First-principles data

NiCuTe [F-43m] | PBEsol+DMFT | Sommerfeld coefficient: 4.191 mJ/(mol K²)
B2 RhAl, +2% biaxial strain in the (111) plane | PBEsol+DMFT | Sommerfeld coefficient: 1.254 mJ/(mol K²)
BaPbCoGe2 [I4mm, tetragonal], on the lattice of BaPbRhGe2 | PBEsol+DMFT | Sommerfeld coefficient: 11.280 mJ/(mol K²)
CrIr5 [Amm2, orthorhombic] | PBEsol+DMFT | Sommerfeld coefficient: 13.842 mJ/(mol K²)
HfNb3CN3 [P3m1] | PBEsol+DMFT | Sommerfeld coefficient: 10.096 mJ/(mol K²)
Pd2Co3In3 [P-62m, hexagonal] | PBEsol+DMFT | Sommerfeld coefficient: 241.28 mJ/(mol K²)
ordered Hf0.5Zr0.5VSe4 [C2/m, monoclinic] | PBEsol+DMFT | Sommerfeld coefficient: 28.410 mJ/(mol K²)
Ba2CuO4 [I4/mmm, tetragonal], on the lattice of Ba2AgO4 | PBEsol+DMFT | Sommerfeld coefficient: 2.534 mJ/(mol K²)
Nb4ZnSnC2 [P-6m2], (11-20) surface, 6.3 Å film | PBEsol+DMFT | Sommerfeld coefficient: 22.072 mJ/(mol K²)
Co2Ni2InSb [P-6m2, hexagonal], (11-20) slab, 6.4 Å film | PBEsol+DMFT (remark: not the ground state) | Sommerfeld coefficient: 86.10 mJ/(mol K²)
Ti4C2GeAl [P-6m2, hexagonal] | PBEsol+DMFT | Sommerfeld coefficient: 7.576 mJ/(mol K²)
TiV2Se6 [C2/m, monoclinic], atomically thin sheet, 1 layer | PBEsol+DMFT | Sommerfeld coefficient: 46.818 mJ/(mol K²)
Co2S [Cmcm] | PBEsol+DMFT | Sommerfeld coefficient: 7.953 mJ/(mol K²)
Hf2VS2Se4 [P-3m1, trigonal], +1.6% uniaxial strain along [0001], other dimensions held | PBEsol+DMFT | Sommerfeld coefficient: 28.809 mJ/(mol K²)
NbNi3 [Fmmm, orthorhombic] | PBEsol+DMFT | Sommerfeld coefficient: 4.588 mJ/(mol K²)
gamma′-Ni3Al [Pm-3m], -1.6% uniaxial strain along [111] | PBEsol+DMFT | Sommerfeld coefficient: 20.320 mJ/(mol K²); vs measured: unstrained Ni3Al (Cu3Au type, Pm-3m): Sommerfeld coefficient = 10.74 ×10⁻⁴ k_B/K per atom (zero field, fit with T^2 ln T spin-fluctuation term, heat capacity)